Calculated properties

Task: estimate the DFT (r2SCAN) result for K$_{2}$C$_{2}$O$_{4}$·H$_{2}$O (C2/c).
Answer: electrons per atom (filled shells, O 2p) 4.8 and band centre from the valence band top (filled shells, O 2p) -3.07 eV

Task: estimate the DFT (r2SCAN) result for Li2SrTiO4 (P3121).
Answer: electrons per atom (filled shells, Ti 3d) 2.1, band centre from the valence band top (filled shells, Ti 3d) -1.81 eV, electrons per atom (filled shells, O 2p) 5.1 and band centre from the valence band top (filled shells, O 2p) -1.15 eV

Q: What does DFT (r2SCAN) give for Mg$_{4}$RuIrSn$_{2}$ (P$\bar{6}$m2)?
A: The electrons per atom (filled shells, Ru 4d) is 8.0, the band centre from the Fermi level (filled shells, Ru 4d) is -1.68 eV, the electrons per atom (filled shells, Ir 5d) is 8.5, the band centre from the Fermi level (filled shells, Ir 5d) is -2.60 eV, the electrons per atom (filled shells, Sn 5s) is 1.5 and the band centre from the Fermi level (filled shells, Sn 5s) is -7.90 eV.

Task: estimate the r²SCAN+rVV10 result for Cs$_{3}$As$_{2}$Cl$_{9}$ (P$\bar{3}$m1).
Answer: electrons per atom (filled shells, Cs 5p) 6.0, band centre from the valence band top (filled shells, Cs 5p) -6.98 eV, electrons per atom (filled shells, As 4s) 1.9, band centre from the valence band top (filled shells, As 4s) -9.57 eV, electrons per atom (filled shells, As 4p) 2.2 and electrons per atom (filled shells, Cl 3p) 5.5

Task: estimate the r²SCAN+rVV10 result for CsCuZnTe2 (Cmme).
Answer: electrons per atom (filled shells, Te 5s) 1.8, band centre from the valence band top (filled shells, Te 5s) -10.85 eV, electrons per atom (filled shells, Te 5p) 5.0 and band centre from the valence band top (filled shells, Te 5p) -2.14 eV

Task: estimate the r²SCAN+rVV10 result for C17H18N2O3 (P-1).
Answer: electrons per atom (filled shells, C 2p) 2.8, band centre from the valence band top (filled shells, C 2p) -4.39 eV, electrons per atom (filled shells, H 1s) 0.7, band centre from the valence band top (filled shells, H 1s) -5.36 eV, electrons per atom (filled shells, O 2p) 4.5 and band centre from the valence band top (filled shells, O 2p) -3.16 eV

Task: estimate the r²SCAN+rVV10 result for C$_{14}$H$_{15}$NO (P$\bar{1}$).
Answer: electrons per atom (filled shells, C 2p) 2.8, band centre from the valence band top (filled shells, C 2p) -4.86 eV, electrons per atom (filled shells, H 1s) 0.6, band centre from the valence band top (filled shells, H 1s) -5.77 eV, electrons per atom (filled shells, O 2p) 4.7 and band centre from the valence band top (filled shells, O 2p) -4.91 eV

Q: What does DFT (r2SCAN) give for CsRbZrF$_{6}$ (P$\bar{3}$1c)?
A: The electrons per atom (filled shells, F 2p) is 5.6 and the band centre from the valence band top (filled shells, F 2p) is -0.80 eV.